DFT results

Crystal; Space group; Theory; Transverse sound velocity v_t of the polycrystalline aggregate [km s⁻¹]; Debye temperature Θ_D from the average sound velocity [K]
Mg2AgGaTe3Se; Cm; r²SCAN; 1.830; 196.0